Simulation summary

amorphous GeSbTe (atomic ratio Ge:Sb:Te = 27:33:40) by r2SCAN+rVV10 (remark: a learned potential made the glass) → phonon entropy Sph (T = 300 K) 5.60 k_B per atom, zero-point energy (ZPE) 20.1 meV atom⁻¹
V5Fe6Al (Immm) by r²SCAN → energy above the ground-state hull 71 meV atom⁻¹, cohesive energy Ec 4.68 eV atom⁻¹, N(EF) 0.90 per eV per atom, unrenormalized Sommerfeld coefficient γ0 25.4 mJ/(mol K²), volumetric mass density 6.81 g/cc
gillardite (Cu₃NiO₆H₆Cl₂) by r2SCAN+U → constant-volume heat capacity at 50 K 49 J/(mol K), constant-volume heat capacity at 100 K 121 J/(mol K), constant-volume heat capacity at 200 K 218 J/(mol K), constant-volume heat capacity at 298 K 277 J/(mol K), constant-volume heat capacity at 600 K 355 J/(mol K), constant-volume heat capacity at 1000 K 391 J/(mol K)
Ti4CoCu8Al3 (P4/mmm), at 8 GPa by PBEsol+DMFT → Sommerfeld coefficient γ 56.93 mJ/(mol K²)
InY₂Si₂ (#127) by r²SCAN → energy above the ground-state hull 8 meV atom⁻¹, cohesive energy Ec 4.74 eV atom⁻¹, N(EF) 0.31 per eV per atom, unrenormalized Sommerfeld coefficient γ0 3.65 mJ/(mol K²), volumetric mass density 5.32 g/cc
PdPt₂Ir₃ (#2) by PBEsol+DMFT → Sommerfeld coefficient γ 17.034 mJ/(mol K²)
AlCuRh₂ (#123) by PBEsol+DMFT → Sommerfeld coefficient γ 12.684 mJ/(mol K²)
NiLa (#63), temperature: 1100, phases: both by r²SCAN → melting enthalpy ΔHm at 1100 K from first-principles molecular dynamics 19.4 kJ/mol, crystal-to-liquid volume change at 1100 K from ab initio molecular dynamics 1.9 %, liquid density at 1100 K from ab initio molecular dynamics 6.72 g/cc, atom-averaged self-diffusivity in the molten state at 1100 K from first-principles molecular dynamics 1.9 10⁻⁵ cm²/s, g(EF) of the melt at T = 1100 K from ab initio MD 0.87 per eV and atom, crystal volume V at T = 1100 K from ab initio MD 23.97 Å³ per atom
YHfPt2 (P21/m) by r²SCAN → energy above the ground-state hull 71 meV atom⁻¹, cohesive energy Ec 6.68 eV atom⁻¹, N(EF) 0.42 per eV per atom, unrenormalized Sommerfeld coefficient γ0 4.00 mJ/(mol K²), volumetric mass density 13.41 g/cc, formation energy with SOC -1.200 eV atom⁻¹
A-site-ordered perovskite Mn₄Cu₃PrO₁₂ by r2SCAN+U → energy above the ground-state hull 3 meV atom⁻¹, N(EF) 0.17 per eV per atom, unrenormalized Sommerfeld coefficient γ0 8.2 mJ/(mol K²), volumetric mass density 6.33 g/cc, total magnetic moment μ_tot excluding 4f electrons 10.00 μB per formula unit
AlAu₈Ge₂ (#71) by r²SCAN → energy above the ground-state hull 102 meV atom⁻¹, cohesive energy Ec 3.52 eV atom⁻¹, N(EF) 0.28 per eV per atom, unrenormalized Sommerfeld coefficient γ0 7.3 mJ/(mol K²), volumetric mass density 14.55 g/cc, formation energy with SOC -0.001 eV atom⁻¹
cobalt metaphosphate (CoP2O6) (#15) by r2SCAN+U → constant-volume heat capacity at 50 K 18.0 J/(mol K), constant-volume heat capacity at 100 K 53.1 J/(mol K), constant-volume heat capacity at 200 K 107.1 J/(mol K), constant-volume heat capacity at 298 K 141.3 J/(mol K), constant-volume heat capacity at 600 K 190.8 J/(mol K), constant-volume heat capacity at 1000 K 210.6 J/(mol K)
Ti₂TaHfSe₈ (#12), 2D form, layer number N = 1 by PBEsol+DMFT → Sommerfeld coefficient γ 16.32 mJ/(mol K²)
chalcopyrite silver aluminum telluride (AgAlTe2) by GGA-PBEsol → average linear thermal expansion coefficient at 300 K 5.432 ppm/K, heat-capacity-weighted average of the mode Grüneisen parameters at 300 K 0.623, Cp at 300 K 94.68 J/(mol K), S(298.15 K) 166.32 J/(mol K)
Ga₄AuPdSc₂ (#38) by r²SCAN → energy above the ground-state hull 0.0 meV atom⁻¹, cohesive energy Ec 4.09 eV atom⁻¹, N(EF) 0.24 per eV per atom, unrenormalized Sommerfeld coefficient γ0 4.64 mJ/(mol K²), volumetric mass density 8.15 g/cc, formation energy with SOC -0.730 eV atom⁻¹
GaVAsO (#129) by r²SCAN → energy above the ground-state hull 341 meV atom⁻¹, cohesive energy Ec 4.35 eV atom⁻¹, N(EF) 0.23 per eV per atom, unrenormalized Sommerfeld coefficient γ0 2.20 mJ/(mol K²), volumetric mass density 4.93 g/cc